Simulation summary

We ran HSE06 on Li2AlRhS4 [C2/c] and found that its calculated band gap Eg is 2.63 eV.
We ran r²SCAN on a (0 1 0) slab of CrB-type CaSi [Cmcm] and found that its work function is 1.90 eV.